- Cu1 O3 Y1 in #185: r2SCAN cell volume 365.4 Å³, number of formula units Z 6
- In1 Na7 O4 in #65: PBE cell volume (24 atoms) 429.5 Å³
- NiPt in Pm-3m: PBE cell volume 26.59 Å³, number of atoms in the cell 2
- Sn1 Ti1 V1 in #139: r2SCAN cell volume 212.6 Å³, number of formula units Z 4, volume per atom 17.72 Å³
- Cu1 Zr1 in #129: EAM (force field) cell volume 66.00 Å³, number of formula units Z 2, volume per atom 16.50 Å³
- Ba1 S8 in #5: r2SCAN cell volume (Z = 2) 582.8 Å³
- Ag3 As2 K3 in #166: r2SCAN cell volume (hexagonal axes, Z = 3) 662.8 Å³
- Ga4 In4 S1 Se7 in #156: r²SCAN+D3(BJ) cell volume 425.8 Å³, number of formula units Z 1
- R8 Si in R-3: Tersoff (force field) cell volume (hexagonal axes) 436.6 Å³, number of atoms in the cell 24, volume per atom 18.19 Å³
- B2 Fe1 Mn2 O6 in #58: PBE+U cell volume (Z = 2) 235.2 Å³
- Au1 In1 Ir1 Zr1 in #216: optB88-vdW cell volume (Z = 4) 301.0 Å³
- NiCu3 in Pm-3m: r2SCAN cell volume 44.52 Å³, number of formula units Z 1
- Mo1 N6 W2 in #21: PBEsol cell volume (Z = 2) 373.3 Å³
- Ir1 Mo1 in #123: vdW-DF3-opt1 cell volume (2 atoms) 29.37 Å³
- Al3 Ga1 N4 in #215: r2SCAN cell volume (8 atoms) 85.23 Å³
- Sc4 Se1 Te3 in #221: rMS-RPBEl cell volume 196.8 Å³, number of atoms in the cell 8